crystal  symmetry  case  expt.  method  result
SrInGaTe4  I222, No. 23  element: Sr  -  PET-MAD, harmonic (on a structure that the potential relaxed and DFT didn't)  edge ratio ν_high/ν_low of the lowest-lying vibrational band gap predicted by an ML potential (1 for a gapless spectrum) 1.06; ZPE (MLIP) 19.3 meV per atom; vibrational entropy at 298 K by a learned potential 324.8 J/(mol K); harmonic phonon heat capacity at 298 K calculated with a machine-learned potential 170.1 J/(mol K); centroid of the Sr partial VDOS from a machine-learned force field (MLFF) 78 cm^-1; single-axis rms vibrational amplitude of strontium at 298 K with a machine learning interatomic potential 0.146 Å
CsF  P63/mmc, No. 194  -  CsF (B1, Fm-3m): standard entropy = 88.3 J/(mol K) (298.15 K)  a learned potential, harmonic, on a structure that the potential relaxed and DFT didn't  edge ratio ν_high/ν_low of the lowest-lying vibrational band gap predicted by an ML potential (1 for a gapless spectrum) 1.08; ZPE (MLIP) 20.5 meV per atom; vibrational entropy at 298 K by a learned potential 90.0 J/(mol K)
Zr3ReIn2  P4/mmm, No. 123  -  -  PET-OMAD, harmonic (on a structure that the potential relaxed and DFT didn't)  edge ratio ν_high/ν_low of the lowest-lying vibrational band gap predicted by an ML potential (1 for a gapless spectrum) 1; ZPE (MLIP) 26.1 meV per atom; vibrational entropy at 298 K by a learned potential 222.0 J/(mol K); harmonic phonon heat capacity at 298 K calculated with a machine-learned potential 143.4 J/(mol K)
Hf2MoGe2  P4/mbm  element: Ge  -  a learned potential, harmonic, on a structure that the potential relaxed and DFT didn't  edge ratio ν_high/ν_low of the lowest-lying vibrational band gap predicted by an ML potential (1 for a gapless spectrum) 1; ZPE (MLIP) 32.0 meV per atom; vibrational entropy at 298 K by a learned potential 163.0 J/(mol K); centroid of the Ge partial VDOS from a machine-learned force field (MLFF) 217 cm^-1; single-axis rms vibrational amplitude of germanium at 298 K with a machine learning interatomic potential 0.061 Å